Computed values

PBEsol gives NaInSi (space group P4/nmm) a volume of the unit cell (Z = 2) of 145.2 Å³.
r2SCAN predicts that SrN2 (space group I4/mmm) has a volume of the unit cell (Z = 2) of 92.52 Å³.
r2SCAN predicts that BaSiBi2 (space group P21) has a volume of the unit cell of 1686 Å³ and a number of atoms in the cell of 48.
r2SCAN+rVV10 predicts that LaThNi2 (space group Pmmn) has a volume of the unit cell of 174.7 Å³ and a number of atoms in the cell of 8.
r2SCAN predicts that CaZr20Nb6N27 (space group Fm-3m) has a volume of the unit cell of 2547 Å³, a number of atoms in the cell of 216 and a volume per atom of 11.79 Å³.
HSE06+D3(BJ) predicts that BiRhCl6 (space group C2) has a volume of the unit cell of 414.2 Å³ and a number of formula units Z of 2.
PET-OMat-S (machine-learned potential) predicts that TiAl3 (titanium trialuminide) (space group P63/mmc) has a volume of the unit cell of 127.5 Å³, a number of formula units Z of 2 and a volume per atom of 15.94 Å³.
r2SCAN gives ScHf2Zr4Ti (space group P4/mmm) a volume of the unit cell of 178.9 Å³, a number of atoms in the cell of 8 and a volume per atom of 22.36 Å³.
r2SCAN gives PrAuGe (space group P63mc) a volume of the unit cell of 139.3 Å³ and a number of atoms in the cell of 6.
r2SCAN predicts that BiO2 (space group P42/mnm) has a volume of the unit cell of 92.45 Å³ and a number of atoms in the cell of 6.
r2SCAN predicts that YScSn6 (space group P4/mmm) has a volume of the unit cell (Z = 1) of 201.2 Å³ and a volume per atom of 25.15 Å³.
HSE06 predicts that Pr3ScO6 (space group R-3) has a volume of the unit cell (hexagonal axes) of 961.8 Å³ and a number of atoms in the cell of 60.
PBEsol gives Sc2NS (space group P63/mmc) a volume of the unit cell (Z = 2) of 111.6 Å³ and a volume per atom of 13.95 Å³.
BEEF-vdW gives Co2NiSi3 (space group C2/m) a volume of the unit cell (Z = 2) of 135.1 Å³.
optB88-vdW predicts that CsRb2Ag3BiSb (space group R3m) has a volume of the unit cell (hexagonal axes, Z = 3) of 822.3 Å³.
r2SCAN gives LaCuMg2S4 (space group Cmcm) a volume of the unit cell of 617.9 Å³ and a number of atoms in the cell of 32.
r2SCAN gives Fe2As2O7 (space group C2/m) (remark: doubtful: it relaxed to a cell whose proportions differ from the given one's by over 8%) a volume of the unit cell (Z = 2) of 266.2 Å³.
WC predicts that VRhTe (space group F-43m) has a volume of the unit cell (Z = 4) of 225.5 Å³.
MACE-MPA-0 (machine-learned potential) gives Al2GeSiO7 (space group Cm) a volume of the unit cell (22 atoms) of 237.1 Å³ and a volume per atom of 10.78 Å³.
PBEsol predicts that MnS2 (manganese disulphide) (space group Fd-3m) has a volume of the unit cell of 813.8 Å³ and a number of formula units Z of 16.
r2SCAN predicts that MoMn2Ga (space group Fm-3m) (remark: doubtful) has a volume of the unit cell of 230.6 Å³ and a number of formula units Z of 4.
r2SCAN+D3(BJ) predicts that ZrW2MoSi8 (space group Pmmm) has a volume of the unit cell of 166.7 Å³ and a number of atoms in the cell of 12.
PBE predicts that GeBi2SeTe3 (space group Imm2) has a volume of the unit cell of 482.2 Å³, a number of atoms in the cell of 14 and a volume per atom of 34.45 Å³.
r2SCAN+rVV10 gives Hf2CoZnGe2 (space group P3m1) a volume of the unit cell of 94.58 Å³ and a number of formula units Z of 1.